Simulation summary

## orthorhombic NbMoCuAl$_5$ (space group Pmm2)
MACE-MPA-0 (machine-learned potential) results
volume: 15 Å³/atom

## rhombohedral Ca$_2$Pd$_3$In(01-12) surface (space group R-3m), Ca termination above 2 Pd
r²SCAN results
E$_{vac}$ − E$_F$: 2.8 eV

## orthorhombic Si$_2$N$_2$O (110) on a rhombohedral Sb$_2$TeSe$_2$ (0001) substrate
r²SCAN+rVV10 results
ideal work of separation (W$_{sep}$): 0.477 J m-2
closest atomic contact across the interface: 2.64 Å

## tetragonal BeAl$_2$S$_4$ (space group I-4), temperature: 600, bands: hse06, carriers: holes, doping: 19
phonons at Γ and the response to a field (r²SCAN) results
low-frequency dielectric constant used as input to AMSET: 7.3
ħω_po: 60 meV

## tetragonal SrMg$_2$In$_2$ (space group I4/mmm)
r²SCAN results
bare intraband plasma frequency ħω_p: 4.90 eV
lowest plasmon energy: 10.84 eV
quasi-static Q$_{LSPR}$ (−ε$_1$/ε$_2$) at 633 nm: 0.60
solar energy absorption of an opaque layer: 41 %
luminous transmittance of a 10 nm thick film: 30 %
width of the hyperbolic frequency range: 0.00 eV

## scheelite CaWO$_4$ (001) grown on tetragonal Zr$_3$GeO$_8$ (001)
r²SCAN+rVV10 with HSE06 band edges results
valence band discontinuity ΔE$_v$ (positive if higher in CaWO$_4$): -0.155 eV
conduction band discontinuity ΔE$_c$ (positive if higher in CaWO$_4$): -0.290 eV

## Au2InSb (space group P-6m2)
r²SCAN results
DOS(E$_F$) (with SOC): 0.32 per eV per atom

## orthorhombic Ti$_2$Pd$_3$ (space group Cmcm), neutral $\mathrm{V_{Pd}}$ center, 8g (0.19, 0.72, 0.25), palladium-rich growth
r²SCAN results
defect formation enthalpy ΔH$_f$: 2.0 eV

## orthorhombic CaIrZnSn (space group Amm2)
r²SCAN results
formation enthalpy: -0.5 eV per atom

## C15H10O2 (space group P-1), at 4.5 GPa
rev-vdW-DF2 results
theoretical minimum direct band gap: 1.510 eV

## TmNiO$_3$ perovskite (space group P2$_1$/c)
r²SCAN+U results
remark: 4f moments left out
relative change in magnetic moment per unit volumetric strain, (dM/M)/(dV/V): 1.12
inverse volume compressibility: 202 GPa

## triclinic C$_{14}$H$_{15}$NO$_2$S (space group P-1)
r²SCAN+rVV10 results
G: 5.2 GPa
modulus of elasticity: 13.7 GPa
Poisson ratio: 0.31
calculated density: 1.41 g/cm³
inverse volume compressibility: 11.6 GPa
universal elastic anisotropy (A$_U$): 2.0